MgYScPt2 (I-4m2), +1% biaxial strain in the (001) plane by HSE (remark: without LO-TO splitting) → highest Γ-point phonon frequency 338 1/cm